First-principles data

r²SCAN gives EuYbH2Br2 (P4mm) a Eu spin moment magnitude (with SOC) of 6.66 μB and a total spin magnetization with SOC of 6.99 μB per formula unit.
r²SCAN+rVV10 gives K2ScPuS4 (P2/m) a Pu spin moment magnitude (with SOC) of 4.51 μB.
r²SCAN+rVV10 predicts that SrIr (R-3m, rhombohedral) has an Ir spin moment magnitude (with SOC) of 0.54 μB.
r²SCAN predicts that HfNbNi2Si4 (P4mm, tetragonal) has a Ni spin moment magnitude (with SOC) of 0.45 μB and a total spin magnetization with SOC of 1.19 μB per formula unit.